Calculated properties

formula	space group	theory	remark	result
RuNb3O8 (ruthenium niobium oxide)	R-3, #148	vdW-DF2	-	conventional cell volume (hexagonal axes) 409.1 Å³; number of formula units Z 3; volume per atom 11.36 Å³
intermetallic ZrTiPd	P4/mmm, #123	EAM (force field)	doubtful: it relaxed to a cell whose proportions differ from the given one's by over 8%	volume of the conventional unit cell 113.4 Å³; number of atoms in the cell 6
AgCuPdAl	F-43m	DFT (PBEsol)	-	unit cell volume (Z = 4) 225.0 Å³
ordered In0.5Ga1.5AlN2P	C2, #5	DFT (PBEsol)	doubtful: it relaxed to a cell whose proportions differ from the given one's by over 8%	unit cell volume 347.2 Å³; number of atoms in the cell 24